Calculated properties

We ran MS2 on CsKH₂ (space group R3m) and found that its calculated E_g is 3.26 eV.
We ran r2SCAN meta-GGA on Co₃Ni (space group Pm-3m) and found that its density of states at the Fermi level is 0.73 per eV per atom.